La4CoC (P2/m) was studied in r2SCAN+rVV10, where its mean atomic volume equals 28.9 A^3/atom. Conduction electrons in orthorhombic BaSi6ON8 (Imm2, #44) was studied in r2SCAN + spin-orbit coupling, where its thermopower at 300 K for a doping level of 1e+18 cm⁻³ equals -590 uV/K, its thermopower at 300 K for a doping level of 1e+19 cm⁻³ equals -394 uV/K, its thermopower at 300 K for a doping level of 1e+20 cm⁻³ equals -214 uV/K and its thermopower at 300 K for a doping level of 1e+21 cm⁻³ equals -97 uV/K. rhombohedral BaPdZnGa (R3m, #160) was studied in PET-MAD-S 1.6 (machine-learned potential), where its lowest optical-branch frequency at the BZ center (negative for an imaginary mode) equals 62.21 cm^-1. rhombohedral Ba3Mg2Al7 (R-3m, #166) was studied in r2SCAN meta-GGA, where its product of resistivity and electron mean free path along the least favourable axis equals 24.2 ×10⁻¹⁶ Ω m². Within r2SCAN + spin-orbit coupling, conduction electrons in triclinic CaAsO3 (P-1, #2) is found to have a thermopower at 900 K for a doping level of 1e+18 cm⁻³ of -777 uV/K, a thermopower at 900 K for a doping level of 1e+19 cm⁻³ of -579 uV/K, a thermopower at 900 K for a doping level of 1e+20 cm⁻³ of -381 uV/K and a thermopower at 900 K for a doping level of 1e+21 cm⁻³ of -188 uV/K. Within r2SCAN meta-GGA, tetragonal Ti2MnCo5B2 (P4/mbm, #127) (remark: the magnetic order is undecided) is found to have a largest local moment of 3.31 μB, a J_s of 0.60 T, an abs(P(E_F)) of 57 % and an energy of the lowest non-ferromagnetic order relative to the ferromagnetic state of 4 meV per magnetic atom. Within r2SCAN meta-GGA, orthorhombic Sr5Pt4 (Pnma, #62) is found to have a formation energy per atom of -0.85 eV/atom. Y4AlGe8 (Pmm2) was studied in r2SCAN meta-GGA, where its width of the hyperbolic frequency range equals 0.00 eV and its average interband contribution to Im(ε) in the 800–2500 nm range equals 54.